{"formula": "TiSiC2", "sg": "R3m, No. 160", "xc": "r2SCAN-L", "volume of the unit cell (hexagonal axes) [Å³]": 140.6, "number of formula units Z": 3}
{"formula": "Ba4SiN4", "sg": "P-43n, No. 218", "xc": "r2SCAN+rVV10", "cell volume [Å³]": 1374, "number of formula units Z": 8}
{"formula": "CuAgBaSi", "sg": "R3m, No. 160", "xc": "PBEsol", "unit cell volume (hexagonal axes) [Å³]": 269.6, "number of atoms in the cell": 12}
{"formula": "W3V", "sg": "I4/mmm, No. 139", "xc": "r²SCAN", "unit cell volume (8 atoms) [Å³]": 121.8, "volume per atom [Å³]": 15.22}
{"formula": "NiPt2PdSi4", "sg": "Pm, No. 6", "xc": "PBEsol", "unit cell volume [Å³]": 113.0, "number of atoms in the cell": 8, "volume per atom [Å³]": 14.12}
{"formula": "CaLi6B8O16", "sg": "P2, No. 3", "xc": "r²SCAN", "unit cell volume [Å³]": 239.0, "number of atoms in the cell": 31}
{"formula": "Al3As2N", "sg": "Cmc2_1, No. 36", "xc": "r2SCAN+rVV10", "unit cell volume (24 atoms) [Å³]": 420.0, "volume per atom [Å³]": 17.50}
{"formula": "Hg2Na2TeSe", "sg": "C2/m, No. 12", "xc": "r²SCAN", "unit cell volume [Å³]": 746.1, "number of atoms in the cell": 24}
{"formula": "ReRa2LiO6", "sg": "Fm-3m, No. 225", "xc": "PBEsol", "cell volume V [Å³]": 555.6, "number of formula units Z": 4}
{"formula": "Sr2Zn2As3", "sg": "C2/m", "xc": "r²SCAN", "unit cell volume (28 atoms) [Å³]": 672.7}
{"formula": "AlSr", "sg": "Cmcm, No. 63", "xc": "PET-MAD-S 1.6 (machine-learned potential)", "cell volume (Z = 4) [Å³]": 267.8}
{"formula": "Al3PtWTi", "sg": "Amm2, No. 38", "xc": "PBEsol", "cell volume [Å³]": 178.8, "number of formula units Z": 2, "volume per atom [Å³]": 14.90}